Computed values

Crystal & Space group & System & Method & Remark & Result \\
\hline
Mg$_2$Zn$_2$Se$_3$S & Pc & - & r2SCAN & - & computed band gap 2.84 eV \\
Fe3(PO4)2(OH)2 & P21/c & - & r2SCAN+U & without LO-TO splitting & top zone-centre optical mode 3471 cm⁻¹ \\
Ag$_3$F$_4$ & P6$_3$/m & (0001)-oriented surface, outermost layer Ag$_3$F$_4$, subsurface Ag$_3$F$_4$ & r2SCAN & - & outward relaxation of surface Ag atoms relative to the slab center 0.03 Å \\
neodymium bismuthide & Fm$\bar{3}$m & - & r2SCAN+rVV10 & - & imaginary part of the dielectric constant due to interband transitions at 3 eV 13; imaginary part of the dielectric constant due to interband transitions at 5 eV 9.4 \\
TiSn$_7$O$_{16}$ & Immm & oxygen interstitial, in the growth limit that most favours this defect & r2SCAN with HSE06 band edges & further charges may be stable & E$_{form}$ (E$_F$ at midgap) 3.33 eV \\
Rb$_3$TaS$_2$Se$_2$ & Fmm2 & - & r2SCAN+D3(BJ) & doubtful: it includes the strain energy of another functional's geometry & ΔH$_f$ -1.43 eV per atom \\
PaCl5 & C2/c & (010) surface & r2SCAN+rVV10 & - & surface formation energy 0.10 J/m^2 \\
La$_3$P$_2$S & P$\bar{3}$m1 & - & r2SCAN+rVV10 & - & V$_{zz}$(P) 0.49 ×10²¹ V/m²; EFG asymmetry parameter η at the P site 0.00; V$_{zz}$(S) -0.90 ×10²¹ V/m²; EFG asymmetry parameter η at the S site 0.00; magnitude of C$_Q$(S) 1.52 MHz; highest nuclear quadrupole resonance frequency of sulfur 0.758 MHz \\
Sr4SbAsO & I4mm & O vacancy & r2SCAN+rVV10 with HSE06 band edges & further charges may be stable & zero-phonon line for hole capture in charge state 0 1.48 eV; Franck–Condon shift for hole capture at charge 0 0.31 eV; ⟨ħω⟩ (h⁺ capture, initial q = 0) 21 meV; HR factor S, lower limit (h⁺ capture, charge state 0) 14.6; crossing-point barrier for nonradiative multiphonon hole capture by the center in charge state 0 1.11 eV; E$_{em}$ (radiative h⁺ capture, initial charge 0) 1.17 eV \\
copper aluminum diselenide & P4$_2$/m & (001) plane strained biaxially by +0.75% & r2SCAN & - & strain energy per atom 0.239 meV/atom; half-trace of the in-plane stress tensor (compression negative) 0.184 GPa \\
sodium trithiophosphate & Cmc2$_1$ & - & r2SCAN & - & V$_{zz}$(P) -2.23 ×10²¹ V/m²; EFG asymmetry parameter η at the P site 0.74; V$_{zz}$(O) 9.20 ×10²¹ V/m²; EFG asymmetry parameter η at the O site 0.05; magnitude of C$_Q$(O) 5.69 MHz; highest nuclear quadrupole resonance frequency of oxygen 1.71 MHz \\
AgPtTeO6 & C2/c & (001) surface, ending in Ag over 3 O & r2SCAN & - & workfunction 4.92 eV \\
TaAl$_2$ & Pnma & - & Ziman's formula (on r2SCAN's electron-phonon coupling, with PBEsol's spin-orbit correction) & - & temperature coefficient of the phonon-limited resistivity at 300 K (r2SCAN, with any spin-orbit correction) 0.379 % per K \\
BaMg2FeH8 & P-3m1 & at 300 K & r2SCAN & - & lattice thermal conductivity κ$_L$ of an individual 100 nm crystallite along the a axis 4.8 W/m-K; lattice contribution to the thermal conductivity along b within one grain of size 100 nm 4.8 W/m-K; κ$_L$ along c in a single 100 nm grain 2.3 W/m-K \\
Ag$_3$FeV$_2$O$_8$ & C2/c & - & r2SCAN+U & without LO-TO splitting & top zone-centre optical mode 879 cm⁻¹ \\
Y$_4$Si$_2$N & I4/mmm & - & PET-OMAD-S (machine-learned potential) & - & mean atomic volume 21.9 Å^3/atom \\
Ca$_3$Ga$_2$P$_4$ & Pnnm & - & r2SCAN & - & K$_0$ 57 GPa \\
Cs$_3$NbSe$_2$Te$_2$ & Fmm2 & - & TM & - & computed E$_g$^dir 1.720 eV \\
Cu$_2$RhTeO$_6$ & P$\bar{1}$ & - & r2SCAN & - & electron band mass 4.60 m₀ \\
LaPd2As2 & I4/mmm & (103) surface & r2SCAN & - & workfunction 3.91 eV \\
Ca7CdTi8Te8O48 & P312 & - & r2SCANh & - & computed band gap 4.01 eV \\
Cs$_2$Au$_2$SnS$_4$ & Fddd & 300 K & r2SCAN+rVV10 & - & median speed of heat-carrying phonons along the highest-κ direction 0.87 km/s; median lifetime of the phonons responsible for heat conduction along the easiest heat-flow direction 7.3 ps \\
YNbC$_2$ & Pnma & - & r2SCAN & - & real part ε$_1$ of the complex permittivity for 633 nm light 4.3; dielectric loss factor ε″ at 633 nm wavelength 17 \\
ZnMnAs$_2$O$_7$ & P2$_1$/c & - & r2SCAN+U & - & band gap pressure coefficient 7.0 meV/GPa; computed change in band gap per unit volumetric strain -0.81 eV; computed slope of the minimum direct gap vs. ln(V/V$_0$) -0.84 eV; normalized volume derivative of the magnetic moment, (V/M)(dM/dV) 0.03; bulk modulus 114 GPa \\